Ca2TiGeO6 (space group Fm-3m) | PBEsol (remark: doubtful) | electron effective mass: 1.33 m_e
Sc4Ir2Ag (space group R-3m, #166) | r2SCAN | field gradient Vzz (Ag): -0.44 ×10²¹ V/m² | field gradient's asymmetry (Ag): 0.00
BaCa2MgSi2O8 (space group P-3), Dy on Ca's site | r2SCAN with HSE06 band edges | unpaired electrons outside 4f shells (charge +1): 0.00 | unpaired electrons outside 4f shells (charge 0): 1 | unpaired electrons outside 4f shells (charge -1): 0.00
interfacial arsenic impurity on germanium lattice sites, NiGe(010) on Ge(001), areal density 1.55 × 10¹⁴ cm⁻² | HSE06 (remark: an idealized interface; the same calculation in r2SCAN failed its lab check) | electron barrier: 0.59 eV | hole barrier: 0.16 eV
Ni2PdAl3 (space group P4/mmm, #123) | r2SCAN | interband ε2 (0.5 eV): 24 | interband ε2 (0.75 eV): 9.2 | interband ε2 (1 eV): 3.1 | interband ε2 (1.25 eV): 2.4 | interband ε2 (1.5 eV): 3.1 | interband ε2 (2 eV): 4.3
Sr2Pt4AgIn3 (space group P-4m2, #115) | r2SCAN | interband ε2 (0.5 eV): 79 | interband ε2 (0.75 eV): 53 | interband ε2 (1 eV): 39 | interband ε2 (1.25 eV): 32 | interband ε2 (1.5 eV): 19 | interband ε2 (2 eV): 13
NiIrTe4 (space group P2/m) | r2SCAN+rVV10 | field gradient Vzz (Ni): 1.76 ×10²¹ V/m² | field gradient's asymmetry (Ni): 0.44 | quadrupole coupling size (Ni): 6.89 MHz | highest NQR line (Ni): 3.55 MHz
K3CrH7 (space group Fmm2, #42) | r2SCAN | mean Bader basin volume (K): 21.3 Å³ | mean Bader basin volume (Cr): 10.1 Å³ | mean Bader basin volume (H): 11.0 Å³
LaAsP4 (space group P21/m, #11), hole transport | HSE06+SOC | Seebeck coefficient at 900 K (doping 1e+18 per cm³): -86 μV/K | Seebeck coefficient at 900 K (doping 1e+19 per cm³): 402 μV/K | Seebeck coefficient at 900 K (doping 1e+20 per cm³): 322 μV/K | Seebeck coefficient at 900 K (doping 1e+21 per cm³): 131 μV/K
TeSeO4 (space group C2221, #20) | MS-B86bl (remark: doubtful: the cell and its end members may not have kept one structure) | energy of mixing from TeO2 and SeO2 in the P41212 structure: 16.30 meV/atom
VSe2 (space group R3m, #160), under 3 GPa pressure | r2SCAN+D3(BJ) | volume: 19 Å³/atom
Ti5Fe4Ga (space group P4/mmm, #123) | r2SCAN | electrons per atom (filled shells, Ga 4p): 2.6 | band centre from the Fermi level (filled shells, Ga 4p): -3.11 eV